TiNb<sub>2</sub>Si<sub>2</sub>C<sub>5</sub> [P3m1], same cell size and shape as ZrNb<sub>2</sub>Si<sub>2</sub>C<sub>5</sub> | r²SCAN | wavenumber of the lowest-lying optical phonon at the Brillouin zone centre (negative if imaginary) 66.64 cm^-1
TlCm<sub>5</sub>Se<sub>8</sub> [I-4] | r²SCAN+rVV10 | energy above hull (E<sub>hull</sub>) 29 meV atom⁻¹ | cohesive energy E<sub>c</sub> 5.07 eV/atom | density 9.80 g/cm^3 | total magnetic moment 7 μB per formula unit | E<sub>form</sub> (SOC) -1.842 eV/atom
wurtzite AlN [P63mc], Zr on Al's site | HSE | FWHM at 300 K of the luminescence from hole capture by a centre of charge 0 0.62 eV
RbMnVO<sub>4</sub> [P6<sub>3</sub>] | r²SCAN+U | total magnetic moment per atom 0.36 Bohr magnetons per atom
NbVB<sub>3</sub> [Cmcm] | r²SCAN | elastic constant C<sub>11</sub> 502 GPa | elastic constant C<sub>12</sub> 168 GPa | elastic constant C<sub>13</sub> 159 GPa | elastic constant C<sub>22</sub> 620 GPa | elastic constant C<sub>23</sub> 113 GPa | elastic constant C<sub>33</sub> 633 GPa
RhIr<sub>4</sub>Al<sub>5</sub> [P4/mmm] | r²SCAN | reflectance at a wavelength of 450 nm 39 % | reflectance at a wavelength of 550 nm 43 % | reflectance at a wavelength of 633 nm 47 % | reflectance at a wavelength of 650 nm 48 %
Gd<sub>3</sub>Al<sub>5</sub>O<sub>12</sub> garnet | HSE | theoretical E<sub>g</sub> (direct) 5.99 eV; vs experimental value: optical gap = 5.87 eV (garnet, UV/vis absorption)
BiP<sub>3</sub>O<sub>9</sub> [C222<sub>1</sub>] | r²SCAN shifted to the HSE06 gap + spin-orbit coupling | direct absorption edge (α = 1 μm⁻¹) 5.39 eV | theoretical absorption onset relative to the band gap 0.05 eV | direct absorption edge (α = 10 μm⁻¹) 5.46 eV | direct optical absorption coefficient α at λ = 589 nm 0.00 per μm | photovoltaic efficiency limit of a 0.5 μm film from direct optical transitions 0.0 %
Zr<sub>5</sub>S<sub>2</sub>Se<sub>4</sub>Te<sub>4</sub> [P3m1] | r²SCAN+D3(BJ) | electronic density of states near the Fermi level (within about 0.4 eV) 0.227 states/eV per atom
cubic perovskite BaSnO<sub>3</sub>, Mn<sub>Sn</sub> center, at the allowed chemical potentials that minimize its formation energy | r²SCAN with HSE06 band edges (remark: further charges may be stable) | formation energy (charge -1, Fermi level at VBM) 3.44 eV | formation energy (charge -2, Fermi level at VBM) 6.70 eV
TlSn2SbO8 [Cmmm] | r²SCAN | ΔH<sub>f</sub> -1.53 eV/atom
CuAu-ordered Ga<sub>2</sub>AsP | r²SCAN | Pugh ratio (K/G) 1.52 | longitudinal wave speed c<sub>L</sub> 5.62 km s⁻¹ | speed of sound (transverse waves) 3.33 km s⁻¹ | average elastic wave velocity v<sub>m</sub> 3.69 km s⁻¹ | Debye temperature 395 K | theoretical minimum κ<sub>L</sub> 0.89 W/(m K)
Sr<sub>3</sub>Mg<sub>2</sub>In<sub>3</sub> [Cmcm] | r²SCAN | abs. cross section per particle volume (small sphere in water, 400–700 nm) 24 μm²/μm³ | abs. cross section per particle volume (small sphere in water, 700–1350 nm) 6.1 μm²/μm³
ThV2Al20 [Fd-3m] | r²SCAN | thorium 6d density of states at the Fermi energy per eV per thorium atom 0.40 | thorium 5f density of states at the Fermi energy per eV per thorium atom 0.48 | vanadium 3d density of states at the Fermi energy per eV per vanadium atom 0.86 | aluminum 3p density of states at the Fermi energy per eV per aluminum atom 0.17
Mg<sub>2</sub>Au<sub>2</sub>Sn [P4/mbm] | r²SCAN | spectral width of the indefinite-permittivity range 0.00 eV | mean ε2 over 800–2500 nm (interband only, no Drude term) 54
ZrCuAl [Imma] | r²SCAN | abs. cross section per particle volume (small sphere in water, 400–700 nm) 19 μm²/μm³ | abs. cross section per particle volume (small sphere in water, 700–1350 nm) 4.9 μm²/μm³
VPt4 [I4/m], (110) surface, 4.3 Å film | AM05 | electronic density of states near the Fermi level (within about 0.2 eV) 1.603 states/eV per atom
NbFePt<sub>6</sub> [P4/mmm] | r²SCAN + spin-orbit coupling | orbital magnetic moment of niobium with spins along the a axis 0.001 μ_B
CaMnF<sub>6</sub> [P312] | GGA-PBEsol | Voigt–Reuss–Hill shear modulus 19.18 GPa | E<sub>Hill</sub> 50.30 GPa | elastic tensor component C<sub>11</sub> 56.79 GPa | elastic tensor component C<sub>12</sub> 28.91 GPa | elastic tensor component C<sub>13</sub> 38.57 GPa | elastic tensor component C<sub>33</sub> 91.70 GPa
Ti<sub>2</sub>Cu<sub>5</sub>Ni<sub>5</sub> [Pmmm], superlattice with a 1 + 1 repeat | MACE-MPA-0 (machine-learned potential) | Voigt–Reuss–Hill shear modulus 65.72 GPa | E<sub>Hill</sub> 173.0 GPa | Hill-averaged Poisson ratio 0.316 | longitudinal wave speed c<sub>L</sub> in a polycrystal 5.498 km s⁻¹ | polycrystalline transverse sound velocity 2.849 km s⁻¹ | Debye temperature from elastic wave velocities 413.8 K
Rb2CrCl3F [Immm] | r²SCAN+U+rVV10 | mean Rb Bader volume 26.4 Å^3 | mean Cr Bader volume 11.1 Å^3 | mean Cl Bader volume 31.5 Å^3 | mean F Bader volume 15.1 Å^3
Zr<sub>7</sub>Ru<sub>3</sub> [P6<sub>3</sub>mc] | r²SCAN | ω<sub>p</sub> 1.91 eV | Fermi-surface rms average of v<sub>F</sub> 1.73 ×10⁵ m/s | ρ<sub>0λ</sub> product 25.0 ×10⁻¹⁶ Ω m² | plasma frequency along the direction where it is lowest 1.87 eV | maximum Drude plasma frequency 1.94 eV | ρ × λ (best axis) 24.6 ×10⁻¹⁶ Ω m²
CrSi<sub>2</sub> [I4/mmm] | r²SCAN | absorptive part of the interband relative permittivity at 3 eV 19 | absorptive part of the interband relative permittivity at 5 eV 36
Hf2MoRu5B2 [P4/mbm] | r²SCAN | Mo quadrupolar coupling constant C<sub>Q</sub> (absolute value) 0.429 MHz | highest nuclear quadrupole resonance frequency of molybdenum 0.129 MHz | zz component of the B electric-field-gradient tensor in its principal axis system -0.07 ×10²¹ V/m² | boron electric field gradient (EFG) asymmetry parameter 0.45 | B quadrupolar coupling constant C<sub>Q</sub> (absolute value) 0.070 MHz | highest nuclear quadrupole resonance frequency of boron 0.036 MHz
Zr<sub>3</sub>TiC [Pm-3m] | WC | wavenumber of the lowest-lying optical phonon at the Brillouin zone centre (negative if imaginary) 148.2 cm^-1
La<sub>2</sub>Pd<sub>6</sub>P<sub>3</sub> [P-62m] | r²SCAN | average volume per atom 18.1 Å³/atom
ScAgTiSeS<sub>3</sub> [C2/m] | HSE | theoretical band-gap energy 0.48 eV
In<sub>3</sub>Al<sub>5</sub>O<sub>12</sub> [Ia-3d], evaluated at temperature T = 300 K | r²SCAN | third-order anharmonic force in classically sampled thermal configurations as a percent of the harmonic force 13 | percentage share of four-phonon interactions in the scattering of heat-conducting phonons 6 | percentage of lattice thermal conductivity from wave-like tunnelling 41
NbWAu8 [Cmmm] | r²SCAN | wavenumber of the lowest-lying optical phonon at the Brillouin zone centre (negative if imaginary) 41.47 cm^-1
LiFeP<sub>2</sub>O<sub>7</sub> [P2<sub>1</sub>] | r²SCAN+U | total magnetic moment per atom 0.00 Bohr magnetons per atom
C2H8AsNO3 [P21] | r²SCAN+rVV10 | mean C Bader volume 7.6 Å^3 | mean H Bader volume 4.4 Å^3 | mean As Bader volume 19.7 Å^3 | mean O Bader volume 15.8 Å^3 | mean N Bader volume 13.5 Å^3
V<sub>5</sub>CoGe<sub>2</sub> [P-4m2] | MACE-MPA-0 (machine-learned potential) (remark: without LO-TO splitting) | highest optical phonon frequency at Γ 237 cm^-1